First-principles data

Task: estimate the HSEsol result for AgAu2Sc2InO6 in C2/m.
Answer: volume of the unit cell 330.5 Å³, number of formula units Z 2 and volume per atom 13.77 Å³

Task: estimate the DFT (PBEsol) result for Ir5RhSi4 in No. 12.
Answer: unit cell volume 279.0 Å³ and number of atoms in the cell 20

Task: estimate the EAM (force field) result for MgNi2 in No. 227.
Answer: unit-cell volume (24 atoms) 353.8 Å³

Task: estimate the HSE12s result for NbMoIr2Al4 in P-4m2.
Answer: cell volume V 120.7 Å³ and number of atoms in the cell 8

Q: What does DFT (PBEsol) give for Cs2PoBrCl5 in I4mm?
A: The cell volume V is 597.9 Å³ and the number of atoms in the cell is 18.

Q: What does r2SCAN+U give for PbFeO(BO3) in Pnma?
A: The volume of the unit cell is 355.6 Å³ and the number of formula units Z is 4.

Q: What does r2SCAN+rVV10 give for TiSn2As4 in P3m1?
A: The conventional cell volume is 1679 Å³ and the number of atoms in the cell is 77.

Task: estimate the r2SCAN meta-GGA result for VNi5 in C2/m.
Answer: conventional cell volume (Z = 2) 128.3 Å³

Q: What does rev-vdW-DF2 give for WNb2ReS8 in No. 25?
A: The unit cell volume is 220.0 Å³, the number of formula units Z is 1 and the volume per atom is 18.33 Å³.

Q: What does r2SCAN meta-GGA give for Mo5SiB2 in I4/mcm?
A: The cell volume is 402.2 Å³ and the number of atoms in the cell is 32.

Q: What does TM give for PtB in No. 62?
A: The unit cell volume (8 atoms) is 89.67 Å³.

Task: estimate the N12 result for GdSb2O4Cl in No. 123.
Answer: conventional cell volume (Z = 1) 124.2 Å³

Q: What does DFT (PBE) give for Sc3BiN in No. 221?
A: The cell volume V (Z = 1) is 91.50 Å³.

Q: What does r2SCAN+rVV10 give for Mg4Te3S in Pmm2?
A: The volume of the conventional unit cell (8 atoms) is 242.2 Å³.

Task: estimate the HSE06 hybrid DFT result for GaAlO3 in No. 33.
Answer: cell volume (40 atoms) 384.0 Å³

Task: estimate the r2SCAN+U result for Fe2F5 in No. 15.
Answer: unit cell volume (Z = 4) 357.3 Å³ and volume per atom 12.76 Å³